* tetragonal AlAuTi(110) surface [#107], 8.3 Å thick layer: PBEsol+DMFT Sommerfeld coefficient 12.174 mJ/(mol K²)
* AlNiRhY2, (100)-oriented film, thickness ≈ 8 Å, indices referred to the ordered cell: PBEsol+DMFT Sommerfeld coefficient 8.430 mJ/(mol K²)
* trigonal Zn4Au3Rh2(0001) surface [#164], 8.2 Å thick layer: PBEsol+DMFT Sommerfeld coefficient 10.107 mJ/(mol K²)
* orthorhombic GaPtV [#63], uniaxial strain ε = -3% along [010]: PBEsol+DMFT Sommerfeld coefficient 15.615 mJ/(mol K²)